First-principles data

r2SCAN meta-GGA gives monoclinic SrGdAgS₃ in #12 a minimum Ag–S interatomic distance of 2.53 Å, a minimum Gd–S interatomic distance of 2.77 Å and a minimum Sr–S interatomic distance of 3.01 Å.
r2SCAN+rVV10 predicts that PuCl2F in R3m has a minimum Pu–F interatomic distance of 2.35 Å, a minimum Pu–Cl interatomic distance of 2.92 Å and a minimum Cl–F interatomic distance of 2.93 Å.
r2SCAN meta-GGA predicts that BaRh12P6 in R-3m has a minimum Rh–P interatomic distance of 2.29 Å and a minimum Ba–Rh interatomic distance of 3.57 Å.
r2SCAN meta-GGA gives monoclinic Ni₃SiB in #12 a minimum B–B interatomic distance of 1.81 Å, a minimum Ni–B interatomic distance of 2.01 Å and a minimum Ni–Si interatomic distance of 2.23 Å.
r2SCAN+rVV10 predicts that orthorhombic K₃InAs₂ in #72 has a minimum In–As interatomic distance of 2.72 Å and a minimum K–As interatomic distance of 3.29 Å.
r2SCAN meta-GGA predicts that SrAg6F8 in R-3 has a minimum Ag–F interatomic distance of 2.25 Å and a minimum Sr–F interatomic distance of 2.50 Å.
r2SCAN meta-GGA predicts that orthorhombic Cs₂LiVO₄ in #36 has a minimum V–O interatomic distance of 1.71 Å, a minimum Li–O interatomic distance of 1.91 Å and a minimum Cs–O interatomic distance of 3.08 Å.
r2SCAN+rVV10 gives orthorhombic RbAuTlSb in #38 a minimum Au–Sb interatomic distance of 2.63 Å, a minimum Au–Tl interatomic distance of 3.14 Å and a minimum Rb–Au interatomic distance of 3.51 Å.
r2SCAN+rVV10 gives triclinic C₁₃H₁₇NO₃S₃ in #2 a minimum H–O interatomic distance of 0.98 Å, a minimum H–N interatomic distance of 1.02 Å, a minimum C–H interatomic distance of 1.08 Å, a minimum C–C interatomic distance of 1.38 Å, a minimum O–S interatomic distance of 1.44 Å and a minimum C–S interatomic distance of 1.76 Å.
r2SCAN+rVV10 gives monoclinic Ba₅AlAt₅ in #12 a minimum Ba–Al interatomic distance of 3.31 Å and a minimum Ba–At interatomic distance of 3.58 Å.
r2SCAN meta-GGA predicts that monoclinic K₃BiF₆ in #14 has a minimum Bi–F interatomic distance of 2.26 Å and a minimum K–F interatomic distance of 2.56 Å.
r2SCAN+rVV10 predicts that Cs2HgI in Cmcm has a minimum Hg–Hg interatomic distance of 3.04 Å and a minimum Cs–I interatomic distance of 3.78 Å.